Computed values

1. Ga4SSe2Te in P3m1: PBEsol+D3(BJ) unit cell volume 190.2 Å³, number of atoms in the cell 8
2. MgZn5S3Se3 in P3m1: PBEsol+U unit cell volume 251.3 Å³, number of atoms in the cell 12
3. Al2CuPtTi2 in P-6m2: HSE06 unit cell volume (Z = 1) 89.77 Å³
4. C2PtRb2 in P-3m1: SevenNet-l3i5+D3(BJ) (machine-learned potential) unit cell volume (5 atoms) 130.5 Å³